Formula, Space group, Method, Result
HfNi4Au, "F-43m, #216", r2SCAN, unit-cell volume 307.9 Å³; number of formula units Z 4
Sc2Zn16Ge, "R3m, #160", r2SCAN, "unit cell volume (hexagonal axes, 57 atoms) 863.6 Å³; volume per atom 15.15 Å³"
CeFeO3, Pnma, r2SCAN+U, unit cell volume 241.8 Å³; number of formula units Z 4
MnPtNi6, "P4/mmm, #123", PET-OMat-S (machine-learned potential), unit cell volume 93.80 Å³; number of formula units Z 1; volume per atom 11.73 Å³
CoC6N6H3, "P-31m, #162", PET-OMat-S (machine-learned potential), cell volume (16 atoms) 204.3 Å³
Fe6InSi, P4/mmm, SOGGA11, cell volume 104.6 Å³; number of formula units Z 1; volume per atom 13.08 Å³
TaW3, "Cmcm, #63", r2SCAN, volume of the unit cell (16 atoms) 261.4 Å³; volume per atom 16.34 Å³
Cs3Sb2I3Br6, "P3m1, #156", r2SCAN+rVV10, cell volume V 554.7 Å³; number of atoms in the cell 14
Mg2TaN3, "Cmce, #64", PET-OMat-S (machine-learned potential), unit cell volume (Z = 8) 626.9 Å³
V3Ru, "Fm-3m, #225", LDA, unit-cell volume (16 atoms) 201.3 Å³; volume per atom 12.58 Å³
KSrHfNbO6, "F-43m, #216", SCAN, cell volume 529.1 Å³; number of atoms in the cell 40; volume per atom 13.23 Å³
Ir3Ge4Si3, "Im-3m, #229", PBE, cell volume 646.8 Å³; number of atoms in the cell 40